Simulation summary

| Compound | Space group | Theory | Remark | Result |
|---|---|---|---|---|
| Ce$_3$Ni$_2$Si$_4$ | No. 12 | r²SCAN | - | magnetic moment 0.00 μB per formula unit |
| La2Pt3Pb2Bi2 | I-4m2 | r²SCAN+rVV10 | - | magnetic moment 0.00 μB per formula unit |
| Ba$_{13}$Pd$_2$Bi$_2$ | No. 71 | GGA-PBE | - | magnetic moment per formula unit 0.00 μB |
| YIrO$_5$ | No. 15 | r²SCAN | - | net moment per formula unit 0.00 μB |
| CeRh2Sn2 | P4/nmm | r²SCAN | - | magnetic moment 0.00 μB per formula unit |
| Zn$_5$Al$_7$ | No. 25 | r²SCAN | - | net magnetic moment 0.00 μB/formula unit |
| Ba2YNbO6 | Fm-3m | r²SCAN | - | net magnetic moment 0.00 μB/formula unit |
| Zr6ON2 | Pnnm | r²SCAN | - | magnetic moment 0.00 μB/formula unit |
| FeAl$_7$W$_8$O$_{32}$ | No. 8 | r²SCAN+U | the magnetic order is undecided | magnetic moment 5.00 μB per formula unit |
| LiMg$_2$Zr$_2$TaN$_6$ | No. 43 | r²SCAN | - | magnetic moment 0.00 μB per formula unit |
| LaMgNi$_3$B | No. 191 | r²SCAN+rVV10 | - | magnetic moment per formula unit 0.00 μB |
| PbCd$_7$Zn$_8$Se$_8$S$_8$ | No. 1 | r²SCAN | - | magnetic moment 0.00 μB per formula unit |
| Ag$_2$Ga$_2$Se$_3$S | No. 5 | r²SCAN | - | total spin moment 0.00 μB per formula unit |
| SrSn$_2$BrF$_5$ | No. 99 | r²SCAN+rVV10 | - | net magnetic moment 0.00 μB per formula unit |
| hexagonal Fe$_3$Sn | - | r²SCAN | - | total spin moment per formula unit 7.98 μB |
| CsCuTeS$_3$ | No. 12 | r²SCAN+rVV10 | - | net moment per formula unit 0.00 μB |